Within rVV10, GeO (space group Cmce) is found to have a volume of the conventional unit cell (16 atoms) of 249.8 Å³.
Within DFT (r2SCAN), Ca3Rh2Ge4 (space group C2/m) is found to have a volume of the conventional unit cell (18 atoms) of 371.5 Å³.
Within PET-OMat-S (machine-learned potential), LaBiIn2O6 (space group P-3m1, #164) is found to have a volume of the conventional unit cell (Z = 1) of 158.8 Å³.
ZrHfSi2O8 (space group Cmmm, #65) was studied in DFT (r2SCAN), where its volume of the conventional unit cell (24 atoms) equals 245.1 Å³.
Within PET-OMat-S (machine-learned potential), TiWO5 (space group I4mm, #107) is found to have a volume of the conventional unit cell (14 atoms) of 252.2 Å³ and a volume per atom of 18.02 Å³.
Mn6AlGe (space group P-6m2, #187) was studied in r2SCAN+rVV10 (remark: not the ground state), where its volume of the conventional unit cell (8 atoms) equals 110.7 Å³.
Within DFT-PBEsol, BaCo2Sb2 (space group I4/mmm, #139) is found to have a volume of the conventional unit cell of 218.8 Å³ and a number of atoms in the cell of 10.
CsCdI2Br (space group Pmmm) was studied in DFT (LDA), where its volume of the conventional unit cell (Z = 1) equals 178.8 Å³.
Within DFT-PBE, orthorhombic Ag8SnSe6 (remark: it relaxed far from the starting structure) is found to have a volume of the conventional unit cell (Z = 2) of 721.2 Å³.
Within PET-MAD-S 1.6+D3(BJ) (machine-learned potential), ordered Ga1.5Al0.5O3 (space group Cm, #8) is found to have a volume of the conventional unit cell of 201.9 Å³ and a number of atoms in the cell of 20.
Pb2InSbO6 (space group R3) was studied in r2SCAN+rVV10, where its volume of the conventional unit cell (hexagonal axes, 30 atoms) equals 408.0 Å³ and its volume per atom equals 13.60 Å³.
TaMn4Pt (space group F-43m) was studied in PET-OMat-S (machine-learned potential), where its volume of the conventional unit cell (Z = 4) equals 306.3 Å³.
ZnTe (space group F-43m) was studied in r2SCAN+rVV10, where its volume of the conventional unit cell equals 225.9 Å³ and its number of atoms in the cell equals 8.
Within DFT (r2SCAN), Ca3Ni6P5 (space group Pmmn) is found to have a volume of the conventional unit cell of 409.9 Å³ and a number of atoms in the cell of 28.
Within PET-OMat-S (machine-learned potential), Ta3Mo2 (space group R-3m, #166) is found to have a volume of the conventional unit cell (hexagonal axes, 15 atoms) of 257.1 Å³.
Within DFT (r2SCAN), BaPb2Bi2 (space group R-3m, #166) is found to have a volume of the conventional unit cell (hexagonal axes, Z = 3) of 583.8 Å³.
Within PET-MAD-S 1.6 (machine-learned potential), ZrScInC (space group P-6m2, #187) is found to have a volume of the conventional unit cell (Z = 2) of 147.9 Å³ and a volume per atom of 18.49 Å³.
Within r2SCAN+rVV10, Ac2TeSe (space group P63/mmc, #194) is found to have a volume of the conventional unit cell of 274.9 Å³ and a number of formula units Z of 2.
Within DFT (r2SCAN), ScGe2 (space group Cmcm) is found to have a volume of the conventional unit cell (Z = 4) of 220.8 Å³ and a volume per atom of 18.40 Å³.
Within DFT-PBEsol, VInBiF6 (space group P3) (remark: doubtful: two programs disagree under PBEsol) is found to have a volume of the conventional unit cell (9 atoms) of 151.4 Å³.
Within r2SCAN+rVV10, Mg3ScS4 (space group Cmmm) is found to have a volume of the conventional unit cell (Z = 2) of 281.0 Å³ and a volume per atom of 17.56 Å³.
SrLaTa4N8 (space group Amm2, #38) was studied in DFT (r2SCAN), where its volume of the conventional unit cell equals 348.0 Å³ and its number of formula units Z equals 2.
Within r2SCAN+rVV10, In5P3Te3 (space group Pmm2) is found to have a volume of the conventional unit cell (Z = 1) of 328.5 Å³.
IrCu8 (space group I4/mmm, #139) was studied in DFT (r2SCAN), where its volume of the conventional unit cell equals 212.8 Å³, its number of formula units Z equals 2 and its volume per atom equals 11.82 Å³.